First-principles data

| Formula | Space group | Method | Remark | Result |
|---|---|---|---|---|
| titanium vanadium fluoride TiVF₆ | R3̄, rhombohedral | r2SCAN+U | - | average on-site plus induced spin moment μ_s per V 3 μB |
| W-Fe-Ru-Zn compound WFeRuZn | F4̄3m, cubic | r2SCAN | With all its spins parallel, the crystal lies 92 meV per spin above this order in r2SCAN, which is far less than in the model. So its spins don't follow the model, and none of these values can be relied on | average on-site plus induced spin moment μ_s per Fe 1.68 μB |